Calculated properties

Mn5Si4O14 (P-1) / r²SCAN+U shifted to the HSE06 gap / computed optical absorption onset relative to Eg: 0.01 eV / threshold energy for direct absorption of 10 per micrometer: 2.86 eV / absorption coefficient at 589 nm from direct transitions: 0.00 per μm / photovoltaic efficiency limit of a 0.5 μm film from direct optical transitions: 14.0 %
Y-Zr-Mn compound YZr4Mn5 (P4/mmm) / PBEsol / net spin moment: 0.47 Bohr magnetons per atom